DFT results

At the GFN1-xTB (tight binding) level, In₃P₂As (No. 119) shows a relative energy vs. the P4̄m2 ordering with 44% heteroatomic pairs of 0.847 meV/atom.